{"compound": "A-La2O3", "system": "Al–vacancy complex (Al(La)–V(La))", "method": "HSE", "remark": "the host may rearrange around Al_La–v_La(-1); Al_La–v_La can rearrange into a lower defect; the host may rearrange around v_La(-1)", "pairing energy ((Al(La)–V(La))^{-} from Al(La)^{0} + V(La)^{-}, positive means attraction) [eV]": 0.42}
{"compound": "zinc-blende GaP", "space_group": "F-43m", "system": "Te–vacancy complex (Te(P)–V(P))", "method": "r²SCAN", "remark": "Te_P–v_P can rearrange into a lower defect; v_P can rearrange into a lower defect", "pairing energy ((Te(P)–V(P))^{2+} from Te(P)^{+} + V(P)^{+}, positive means attraction) [eV]": 0.14, "pairing energy ((Te(P)–V(P))^{0} from Te(P)^{+} + V(P)^{-}, positive means attraction) [eV]": 0.83}
{"compound": "α-quartz SiO2", "space_group": "P3_221", "system": "N–N complex (N(O)–N(O))", "method": "HSE", "remark": "the host may rearrange around N_O–N_O(0); N_O–N_O(0) may not be converged", "pairing energy (Fermi energy at mid-gap, positive means attraction) [eV]": 0.85, "pairing energy (neutral pair from neutral constituents, positive means attraction) [eV]": 1.15}
{"compound": "tetragonal rutile SnO2", "system": "Al–F complex (Al(Sn)–F(O))", "method": "PBE0", "pairing energy ((Al(Sn)–F(O))^{+} from Al(Sn)^{0} + F(O)^{+}, positive means attraction) [eV]": 0.42, "pairing energy ((Al(Sn)–F(O))^{0} from Al(Sn)^{-} + F(O)^{+}, positive means attraction) [eV]": 0.80}